Computed values

| crystal | symmetry | system | method | remark | result |
|---|---|---|---|---|---|
| Ca3 O6 Te1 | R$\bar{3}$ | - | DFT (r2SCAN) | - | vibrational entropy S$_{vib}$ at T = 50 K 7 J/(mol K); vibrational entropy S$_{vib}$ at T = 100 K 36 J/(mol K); vibrational entropy S$_{vib}$ at T = 200 K 113 J/(mol K); vibrational entropy S$_{vib}$ at T = 298 K 182 J/(mol K); vibrational entropy S$_{vib}$ at T = 600 K 332 J/(mol K); vibrational entropy S$_{vib}$ at T = 1000 K 454 J/(mol K) |
| FeCo4In5 | P4/mmm | +0.8% uniaxial strain along [110] | PBEsol+DMFT | - | Sommerfeld parameter γ 52.99 mJ/(mol K²) |
| P4 Sb1 Y6 | Cmcm | - | DFT (r2SCAN) | - | energy above the ground-state hull 0.0 meV per atom; cohesive energy per atom 5.36 eV atom⁻¹; density of states at the Fermi energy 0.36 per eV per atom; unrenormalised electronic heat capacity coefficient 9.2 mJ/(mol K²); density ρ 4.72 g cm⁻³; energy of formation including the spin-orbit interaction -1.654 eV atom⁻¹ |
| fluorite-type PtAl$_{2}$ | - | - | DFT (r2SCAN) | - | average linear thermal expansion coefficient at room temperature 7.957 ppm/K; heat-capacity-weighted average of the mode Grüneisen parameters at room temperature 1.543; C$_{p}$ at room temperature 69.51 J/(mol K); 298.15 K entropy 87.06 J/(mol K) |
| Al2 Co2 Ni1 Ru3 | P4/mmm | - | PBEsol+DMFT | - | Sommerfeld parameter γ 52.088 mJ/(mol K²) |
| Ti10Al3Sb3 | Fmm2 | double counting: fixed, bands: pbesol, kelvin: 600 | PBEsol+DMFT at 600 K with a fixed double counting | - | percentage of magnetic-ion-derived states at the poorer edge of the DMFT gap E$_{g}$, reported as 0 if E$_{g}$ is zero or set by a wide band 0.00 %; electronic heat capacity coefficient by DMFT 34 mJ/(mol K²) |
| Ca2 Ga2 Ge1 | C2/m | - | DFT (r2SCAN) | - | energy above the ground-state hull 131 meV per atom; cohesive energy per atom 3.29 eV atom⁻¹; density of states at the Fermi energy 0.27 per eV per atom; unrenormalised electronic heat capacity coefficient 3.20 mJ/(mol K²); density ρ 4.23 g cm⁻³ |
| Cr3 Ir1 N1 | Pm$\bar{3}$m | - | PBEsol+DMFT | - | Sommerfeld parameter γ 26.450 mJ/(mol K²) |
| Mn6Si3Ge | R3m | at 3 GPa | PBEsol+DMFT | - | Sommerfeld parameter γ 93.09 mJ/(mol K²) |
| Cu2 Hg1 S3 Se1 Sn1 | Cm | - | DFT (r2SCAN) | - | vibrational entropy S$_{vib}$ at T = 50 K 52.0 J/(mol K); vibrational entropy S$_{vib}$ at T = 100 K 120.0 J/(mol K); vibrational entropy S$_{vib}$ at T = 200 K 225.6 J/(mol K); vibrational entropy S$_{vib}$ at T = 298 K 297.6 J/(mol K); vibrational entropy S$_{vib}$ at T = 600 K 432.0 J/(mol K); vibrational entropy S$_{vib}$ at T = 1000 K 532.8 J/(mol K) |
| a-In$_{0.85}$Mg$_{0.15}$O$_{1.43}$ | - | - | r2SCAN+rVV10 | a learned potential made the glass | vibrational entropy S$_{vib}$ at room temperature 2.62 k_B per atom; zero-point vibrational energy 61.1 meV per atom |
| Al1 Au2 Cd1 Li4 | P$\bar{4}$m2 | - | DFT (r2SCAN) | - | energy above the ground-state hull 0.0 meV per atom; cohesive energy per atom 2.71 eV atom⁻¹; density of states at the Fermi energy 0.30 per eV per atom; unrenormalised electronic heat capacity coefficient 5.60 mJ/(mol K²); density ρ 7.40 g cm⁻³; energy of formation including the spin-orbit interaction -0.494 eV atom⁻¹ |
| Ge1 O8 Ti3 | P2/m | - | DFT (r2SCAN) | - | lowest zone-center optical phonon frequency (negative if imaginary) 107.0 cm^-1; average linear thermal expansion coefficient at room temperature 7.423 ppm/K; heat-capacity-weighted average of the mode Grüneisen parameters at room temperature 1.749; C$_{p}$ at room temperature 221.2 J/(mol K); 298.15 K entropy 194.2 J/(mol K) |
| Ag2 Pt3 Ti1 | P2/m | - | PBEsol+DMFT | - | Sommerfeld parameter γ 6.540 mJ/(mol K²) |
| Lu1 Ni5 | P6/mmm | +3% [0001] uniaxial strain | PBEsol+DMFT | - | Sommerfeld parameter γ 42.108 mJ/(mol K²) |
| C2 Nb2 Ti1 | R$\bar{3}$m | - | r2SCAN, harmonic, at constant volume | - | harmonic phonon specific heat C$_{ph}$ at 298 K using the r2SCAN functional 92.5 J/(mol K) |
| Ga2 Pd3 Pt2 | C2/m | - | DFT (r2SCAN) | - | energy above the ground-state hull 47 meV per atom; cohesive energy per atom 4.70 eV atom⁻¹; density of states at the Fermi energy 0.45 per eV per atom; unrenormalised electronic heat capacity coefficient 7.49 mJ/(mol K²); density ρ 13.54 g cm⁻³; energy of formation including the spin-orbit interaction -0.492 eV atom⁻¹ |
| As1 Bi1 Ca4 O1 | I4mm | - | DFT (r2SCAN) | - | heat capacity C$_{v}$ at 50 K 53.9 J/(mol K); heat capacity C$_{v}$ at 100 K 107.8 J/(mol K); heat capacity C$_{v}$ at 200 K 149.1 J/(mol K); heat capacity C$_{v}$ at 298 K 161.7 J/(mol K); heat capacity C$_{v}$ at 600 K 171.5 J/(mol K); heat capacity C$_{v}$ at 1000 K 173.6 J/(mol K) |
| (0001) Ge4 Ni2 Pt1 surface | R$\bar{3}$m | 16.9-Å-thick slab | PBEsol+DMFT | - | Sommerfeld parameter γ 6.006 mJ/(mol K²) |
| Pd12Cu6In | R-3 | - | DFT (r2SCAN) | - | energy above the ground-state hull 31 meV per atom; cohesive energy per atom 4.10 eV atom⁻¹; density of states at the Fermi energy 0.63 per eV per atom; unrenormalised electronic heat capacity coefficient 28.5 mJ/(mol K²); density ρ 10.93 g cm⁻³ |
| Co2 La1 Zn5 | Immm | - | DFT (r2SCAN) | - | energy above the ground-state hull 158 meV per atom; cohesive energy per atom 2.70 eV atom⁻¹; density of states at the Fermi energy 0.47 per eV per atom; unrenormalised electronic heat capacity coefficient 8.88 mJ/(mol K²); density ρ 7.30 g cm⁻³ |
| Cu$_{5}$Sn$_{4}$ in which Pt and Pb respectively replace 3 of 15 Cu and 2 of 12 Sn atoms | - | - | DFT (r2SCAN) | - | excess volume relative to the pure elements -6.29 %; enthalpy of formation from the elements -0.148 eV/atom; energy relative to competing phases 0.040 eV/atom |
| Ce2ReC2 | Pnma | - | DFT (r2SCAN) | - | energy above the ground-state hull 0.0 meV per atom; cohesive energy per atom 6.53 eV atom⁻¹; density of states at the Fermi energy 0.93 per eV per atom; unrenormalised electronic heat capacity coefficient 10.95 mJ/(mol K²); density ρ 9.37 g cm⁻³; energy of formation including the spin-orbit interaction -0.387 eV atom⁻¹ |
| Ta2NbGe2 | P4/mbm | - | PBEsol+DMFT | - | Sommerfeld parameter γ 7.805 mJ/(mol K²) |